{"compound": "β-selenium dioxide", "method": "r2SCAN and r2SCAN+rVV10", "remark": "signs depend on the cell's orientation", "Pockels coefficient r33 [pm/V]": 9.55, "Pockels coefficient r51 [pm/V]": 9.17, "Pockels coefficient r13 [pm/V]": 3.16, "Pockels coefficient r42 [pm/V]": 1.89, "Pockels coefficient r23 [pm/V]": -0.67}